DFT-r2SCAN predicts that YBiO₄ in #14 has a ΔHf of -2.21 eV/atom.

PET-OMat-S (machine-learned potential) predicts that Pb₂CaSnTe₄ in #10 has a ΔHf of -0.68 eV/atom.

DFT-r2SCAN predicts that Zr3Ir2AuZn3 in P-62m has a ΔHf of -0.71 eV/atom.

r²SCAN+U gives CsCuFeF₆ in #1 a ΔHf of -2.52 eV/atom.

DFT-r2SCAN predicts that Ba₂PuO₂(AsO₄)₂ in #12 has a ΔHf of -2.41 eV/atom.

DFT-r2SCAN gives Sc₆N₅ in #12 a ΔHf of -2.00 eV/atom.

DFT-r2SCAN predicts that TaNbN in #129 has a ΔHf of -0.82 eV/atom.

DFT-r2SCAN predicts that TaRh₂ in #65 has a ΔHf of -0.64 eV/atom.

r²SCAN+rVV10 gives Cs₂BaCdBi₂ in #26 a ΔHf of -0.71 eV/atom.

DFT-r2SCAN predicts that BaCu₃F₉ in #38 has a ΔHf of -2.28 eV/atom.

optB88-vdW gives InPS3 in C2/m (remark: doubtful: it includes the strain energy of another functional's geometry) a ΔHf of -0.29 eV/atom.

DFT-r2SCAN predicts that KTlSi in #187 has a ΔHf of 0.05 eV/atom.

vdW-DF2 predicts that RhNiSb in #129 has a ΔHf of -0.11 eV/atom.

DFT-r2SCAN gives ordered LaGa₀.₅Al₁.₅ in #25 a ΔHf of -0.60 eV/atom.

DFT-r2SCAN gives MnCr₂Se₄ in #12 a ΔHf of -0.87 eV/atom.

r²SCAN+rVV10 predicts that Cs₃In₂Cl₇ in #139 has a ΔHf of -1.84 eV/atom.

r²SCAN+rVV10 gives C₈H₆CrO₃ in #14 a ΔHf of -0.28 eV/atom.

DFT-r2SCAN predicts that Hf₃Ru₅B₂ in #127 has a ΔHf of -0.73 eV/atom.

r²SCAN+SOC gives WMoRu₃Ag₃ in #38 a ΔHf of 0.44 eV/atom.

DFT-r2SCAN gives La₂Au₆Al₃ in #167 a ΔHf of -0.79 eV/atom.

MS-B86bl predicts that Ni₇Ge in #225 has a ΔHf of -0.15 eV/atom.

DFT-r2SCAN gives Ca₄RhP in #123 a ΔHf of -0.67 eV/atom.

DFT-r2SCAN predicts that Sc₂HfGa in #164 has a ΔHf of -0.35 eV/atom.

r²SCAN+rVV10 gives NaAgRe₂O₈ in #12 a ΔHf of -1.64 eV/atom.